Simulation summary

With r2SCAN, we obtain for Y4Ni6Al23(001) surface (space group C2/m) (outermost layer Al, subsurface Al and Al) a vertical relaxation of surface aluminum (negative towards the centre of the slab) of 0.18 Å.
Calculations on CaNi4GeP2 (space group P4/mmm) with MS-B86bl yield a volume of 13.9 Å^3/atom.
With r²SCAN+rVV10, we obtain for Ca5Sn2As6(010) surface (space group Pbam) (outermost layer Ca, subsurface As) a surface energy γ of 0.80 J m-2.
With r²SCAN+U, we obtain for ScNpO4 (space group Cmmm) an average Bader charge of Sc of 2.16 e, an average Bader charge of Np of 2.74 e and an average Bader charge of O of -1.22 e.